First-principles data

Task: estimate the r²SCAN result for Zr6RhPd (R-3).
Answer: mean net atomic charge of Zr from Bader analysis 0.74 e, mean net atomic charge of Rh from Bader analysis -2.32 e and mean net atomic charge of Pd from Bader analysis -2.10 e

Q: What does r²SCAN give for Fe2AsSe3 (Pm)?
A: The mean net atomic charge of Fe from Bader analysis is 0.58 e, the mean net atomic charge of As from Bader analysis is -0.06 e and the mean net atomic charge of Se from Bader analysis is -0.37 e.

Q: What does r²SCAN give for V5Zn (C2/m)?
A: The mean net atomic charge of V from Bader analysis is 0.19 e and the mean net atomic charge of Zn from Bader analysis is -0.93 e.

Task: estimate the r²SCAN result for CsLiPbF6 (P312).
Answer: mean net atomic charge of Cs from Bader analysis 0.95 e, mean net atomic charge of Li from Bader analysis 0.92 e, mean net atomic charge of Pb from Bader analysis 2.48 e and mean net atomic charge of F from Bader analysis -0.73 e

Task: estimate the r²SCAN result for Ca4Au3Sn (Pmm2).
Answer: mean net atomic charge of Ca from Bader analysis 1.39 e, mean net atomic charge of Au from Bader analysis -1.42 e and mean net atomic charge of Sn from Bader analysis -1.29 e

Q: What does r²SCAN+U give for Rb3Mn2PaO8 (C2)?
A: The mean net atomic charge of Rb from Bader analysis is 0.87 e, the mean net atomic charge of Mn from Bader analysis is 1.86 e, the mean net atomic charge of Pa from Bader analysis is 2.96 e and the mean net atomic charge of O from Bader analysis is -1.16 e.

Q: What does r²SCAN+rVV10 give for RbPd2Se3 (R-3m)?
A: The mean net atomic charge of Rb from Bader analysis is 0.81 e, the mean net atomic charge of Pd from Bader analysis is 0.17 e and the mean net atomic charge of Se from Bader analysis is -0.38 e.

Q: What does r²SCAN give for Nb4NiInC2 (P-6m2)?
A: The mean net atomic charge of Nb from Bader analysis is 1.29 e, the mean net atomic charge of Ni from Bader analysis is -0.94 e, the mean net atomic charge of In from Bader analysis is -0.50 e and the mean net atomic charge of C from Bader analysis is -1.87 e.

Task: estimate the r²SCAN result for LiCuP2O6 (C2/c).
Answer: mean net atomic charge of Li from Bader analysis 0.91 e, mean net atomic charge of Cu from Bader analysis 0.74 e, mean net atomic charge of P from Bader analysis 3.87 e and mean net atomic charge of O from Bader analysis -1.57 e

Q: What does r²SCAN give for Pd5Pt6Sb (Immm)?
A: The mean net atomic charge of Pd from Bader analysis is 0.08 e, the mean net atomic charge of Pt from Bader analysis is -0.24 e and the mean net atomic charge of Sb from Bader analysis is 1.02 e.

Task: estimate the r²SCAN+rVV10 result for SnAs (I4mm).
Answer: mean net atomic charge of Sn from Bader analysis 0.72 e and mean net atomic charge of As from Bader analysis -0.72 e

Q: What does r²SCAN give for MoCuAl2 (Cmmm)?
A: The mean net atomic charge of Mo from Bader analysis is -1.53 e, the mean net atomic charge of Cu from Bader analysis is -0.69 e and the mean net atomic charge of Al from Bader analysis is 1.11 e.